{"compound": "LaHSe", "space_group": "P-6m2", "method": "r²SCAN", "crystal density [g/cm³]": 6.07, "energy above the convex hull of competing phases [meV per atom]": 18, "E_coh [eV atom⁻¹]": 4.67}
{"compound": "Ti5Te2S2", "space_group": "#12", "method": "r2SCAN+rVV10", "crystal density [g/cm³]": 5.51, "energy above the convex hull of competing phases [meV per atom]": 36, "E_coh [eV atom⁻¹]": 5.10, "total density of states (TDOS) at EF [per eV per atom]": 0.44}
{"compound": "K2(N3)I", "space_group": "#127", "method": "r²SCAN", "crystal density [g/cm³]": 2.88, "energy above the convex hull of competing phases [meV per atom]": 8, "E_coh [eV atom⁻¹]": 3.58}
{"compound": "KAgSe", "space_group": "#129", "method": "r²SCAN", "crystal density [g/cm³]": 4.80, "energy above the convex hull of competing phases [meV per atom]": 19, "E_coh [eV atom⁻¹]": 2.89, "experimental value": "density 4.84 g/cm³ (PbFCl type, X-ray density, X-ray diffraction)"}
{"compound": "Ga2GeO5", "space_group": "C2/c", "method": "r²SCAN", "crystal density [g/cm³]": 6.39, "energy above the convex hull of competing phases [meV per atom]": 67, "E_coh [eV atom⁻¹]": 4.89, "experimental value": "Ga2GeO5 (Pnnm): density 4.98 g/cm³"}
{"compound": "Ti2TcZn", "space_group": "#225", "method": "r²SCAN", "crystal density [g/cm³]": 7.16, "E_coh [eV atom⁻¹]": 4.67, "total density of states (TDOS) at EF [per eV per atom]": 0.64}
{"compound": "rock-salt CaSe", "space_group": "Fm-3m", "method": "r2SCAN+rVV10", "crystal density [g/cm³]": 3.83, "energy above the convex hull of competing phases [meV per atom]": -394, "E_coh [eV atom⁻¹]": 4.79, "experimental value": "density 3.82 g/cm³, cohesive energy 185 kcal/mol, or 4.01 eV per atom (six-coordinate structure)"}
{"compound": "monoclinic Na2ZrCl6", "method": "r²SCAN", "crystal density [g/cm³]": 2.52, "energy above the convex hull of competing phases [meV per atom]": -28, "E_coh [eV atom⁻¹]": 3.87, "experimental value": "Na2ZrCl6 (P-3m1): density 2.34 g/cm³"}
{"compound": "ZnRhF7", "space_group": "#74", "method": "r²SCAN", "crystal density [g/cm³]": 3.82, "energy above the convex hull of competing phases [meV per atom]": -6, "E_coh [eV atom⁻¹]": 3.35}
{"compound": "Hf2ReOs", "space_group": "#225", "method": "GGA-PBEsol", "crystal density [g/cm³]": 18.05, "total density of states (TDOS) at EF [per eV per atom]": 0.77}
{"compound": "NaAu3S2", "space_group": "#166", "method": "r2SCAN+rVV10", "crystal density [g/cm³]": 7.45, "energy above the convex hull of competing phases [meV per atom]": 50, "E_coh [eV atom⁻¹]": 3.48}
{"compound": "ZrTaSi", "space_group": "#46", "method": "GGA-PBEsol", "crystal density [g/cm³]": 9.673, "avg. NN distance rNN [Å]": 2.653, "lattice parameter a [Å]": 5.149, "lattice parameter b [Å]": 6.330, "lattice parameter c [Å]": 6.325, "mean distance between the zirconium site and the 15 closest atoms [Å]": 3.089}
{"compound": "PdAgH", "space_group": "#123", "method": "r²SCAN", "crystal density [g/cm³]": 10.30, "energy above the convex hull of competing phases [meV per atom]": 13, "E_coh [eV atom⁻¹]": 3.18, "total density of states (TDOS) at EF [per eV per atom]": 0.15}
{"compound": "Li2HgCl2", "space_group": "I4/mmm", "method": "r2SCAN+rVV10", "crystal density [g/cm³]": 4.57, "energy above the convex hull of competing phases [meV per atom]": 95, "E_coh [eV atom⁻¹]": 2.93}
{"compound": "Na2Au3Cd14", "space_group": "#166", "method": "GGA-PBE", "crystal density [g/cm³]": 8.43, "energy above the convex hull of competing phases [meV per atom]": 16, "E_coh [eV atom⁻¹]": 1.27, "total density of states (TDOS) at EF [per eV per atom]": 0.33}
{"compound": "Cs2PtHg", "space_group": "P-3m1", "method": "r²SCAN", "crystal density [g/cm³]": 6.71, "E_coh [eV atom⁻¹]": 2.13, "total density of states (TDOS) at EF [per eV per atom]": 0.347}